Calculated properties

r²SCAN+rVV10 run on Ba2IrN (space group P4/mmm) finished: Ba 5p orbital occupancy per atom = 5.9, barium 5p band centre (filled states only, Fermi level at zero) = -13.96 eV, Ir 5d orbital occupancy per atom = 7.8, iridium 5d band centre (filled states only, Fermi level at zero) = -2.86 eV, N 2p orbital occupancy per atom = 4.2, nitrogen 2p band centre (filled states only, Fermi level at zero) = -4.79 eV
r²SCAN+rVV10 run on GdOI (space group P4/nmm) finished: exfoliation energy = 16.5 meV Å⁻², E_exfoliation = 43 meV/atom, IE (monolayer) = 6.67 eV
PBEsol run on CaHf2Ir2 (space group I4/mmm) finished: ρλ figure of merit for basal-plane transport = 19.71 10⁻¹⁶ Ω m², out-of-plane (c-axis) ρλ product = 13.20 10⁻¹⁶ Ω m², Poisson's ratio (Hill) = 0.376, polycrystalline longitudinal sound velocity = 3.859 km/s, isotropic aggregate VS = 1.719 km/s, elastic-constant Debye temperature TD = 207.6 K
r2SCAN run on La2MgPtO6 (space group R-3) finished: average self-force constant of La = 171 N/m, average self-force constant of Mg = 191 N/m, average self-force constant of Pt = 710 N/m, average self-force constant of O = 190 N/m
r²SCAN+U run on MnO4SnZn (space group P4122) finished: electron effective mass = 0.28 m0
r²SCAN+rVV10 run on Br5La4Se (space group C2/m) finished: real part ε1 of the complex permittivity for 633 nm light = -1.2, ε2 at 633 nm = 5.1
r2SCAN run on YbCuSi (space group P63/mmc) finished: imaginary part of the dielectric constant due to interband transitions at 0.5 eV = 35, imaginary part of the dielectric constant due to interband transitions at 0.75 eV = 30, imaginary part of the dielectric constant due to interband transitions at 1 eV = 49, imaginary part of the dielectric constant due to interband transitions at 1.25 eV = 45, imaginary part of the dielectric constant due to interband transitions at 1.5 eV = 32, imaginary part of the dielectric constant due to interband transitions at 2 eV = 11
r2SCAN run on Hf2N2O (space group P21/m) finished: ∂Eg/∂p = -18.5 meV/GPa, computed dE_g/d ln V = 3.19 eV, computed aV (lowest direct gap) = 3.81 eV, bulk modulus (K) = 173 GPa
r2SCAN run on P2Zn (space group Pna21), (1 0 0) slab, Zn-terminated, with P beneath finished: directionally averaged tensile surface stress = -0.2 N/m
r²SCAN+rVV10 run on AlInSb2 (space group P-4m2), at 300 kelvin finished: cubic anharmonicity of the forces at classical thermal amplitudes as a percentage of the harmonic term = 17, four-phonon scattering as a percentage of all scattering of heat-carrying phonons = 17, 100 × κC/(κP + κC) = 0.00
r2SCAN run on CaYSbO (space group P4/nmm) finished: density of states at the Fermi level with spin-orbit coupling = 0.07 per eV per atom
r2SCAN run on TaW4Zr (space group F-43m) finished: C11 = 362 GPa, C12 = 190 GPa, C44 = 115 GPa
r2SCAN run on BaGaLaO4 (space group P212121) (remark: signs depend on the cell's orientation) finished: piezoelectric tensor component e14 = 0.00 C m⁻², piezoelectric tensor component e25 = -0.07 C m⁻², piezoelectric tensor component e36 = 0.09 C m⁻²
HSE06+D3(BJ) run on Bi4S3 (space group C2/m) finished: computed band gap = 0.00 eV
r2SCAN run on CuPdPtSn (space group I-4m2) finished: bare Drude plasma energy = 6.79 eV, minimum unscreened plasma energy over polarizations = 5.77 eV, energy of the lowest plasmon mode = 14.64 eV, plasmonic quality factor −ε1/ε2 at 633 nm = 0.22, solar absorptivity of the opaque material = 36 %, light transmittance τv of a 10 nm layer = 35 %
PBEsol run on Al4CuRu3 (space group Pmmm) finished: spectral reflectance at 589 nm = 53.84 %, refractive index at a wavelength of 589 nm = 2.647, k at 589 nm = 3.104, refractive index at a wavelength of 193 nm = 2.435, k at 193 nm = 1.915
HSE06 run on B2MgO6Pt (space group R-3) finished: computed smallest valence-to-conduction band separation at the same k-point = 4.24 eV, bandgap calculated with spin–orbit coupling (SOC) = 4.16 eV, computed minimum direct band gap with spin-orbit coupling = 4.28 eV
r2SCAN run on AgNi2Zn9 (space group P4/mmm) finished: formation energy = -0.11 eV per atom
HSE06 run on Y2GaSbO7 (space group Imma) finished: computed smallest valence-to-conduction band separation at the same k-point = 4.35 eV
r2SCAN run on Sc8C3As2 (space group C2/m) finished: bulk modulus (K) = 82.1 GPa
r2SCAN run on SrMgCu (space group P-62m) finished: V/N = 25.8 A^3/atom
r2SCAN run on BaMg3GeN4 (space group Cm) finished: B/G = 1.52, longitudinal wave velocity = 6.82 km/s, sound velocity vT (shear mode) = 4.04 km/s, mean sound speed = 4.47 km/s, θ_Debye = 557 K, amorphous limit of the lattice thermal conductivity = 1.5 W/mK
r2SCAN run on BCu2GaS4 (space group I-4), (1 0 2) slab finished: specific surface energy = 0.53 J/m^2
PET-OMAD-S (machine-learned potential) run on Al3B8Ga (space group Fmmm) finished: V/N = 8.7 A^3/atom
r2SCAN run on BaMg4In2 (space group R-3m) finished: V/N = 28.2 A^3/atom
HSE06 run on F6FeSr2 (space group P21/c) finished: largest unsigned sphere-projected magnetic moment among iron sites = 3.42 μB
r2SCAN run on AuLaSi2 (space group Cmcm) finished: real part ε1 of the complex permittivity for 633 nm light = -2.3, ε2 at 633 nm = 18
r2SCAN run on Al3HfSc12 (space group P4/mmm) finished: bulk modulus = 64 GPa
PBEsol run on CdPdNiIn (space group F-43m) finished: frequency of the lowest Γ-point optical mode (negative values denote imaginary frequencies) = 115.1 cm-1, electron-phonon coupling parameter = 0.386, electronic mean free path at T = 300 K = 12.32 nm
r²SCAN+rVV10, against HSE06's band edges run on AlGa2N3 (space group Cmc21), point defect C(N) finished: ionization energy of the deepest defect level, measured from the nearer band edge = 1.34 eV, donor level below the CBM = 3.52 eV, acceptor transition level relative to the valence band maximum = 1.34 eV, classical carrier capture barrier ΔEb = 1.99 eV, photon energy at the acceptor emission maximum = 2.15 eV
SevenNet-0 (machine-learned potential) run on PtSSn (space group Pca21), (1 0 0) slab, 15.3 Å thick finished: specific surface energy = 0.37 J/m^2
r2SCAN run on hcp Ho finished: mean imaginary dielectric constant ε₂ due to interband transitions at wavelengths of 800 to 2500 nm = 24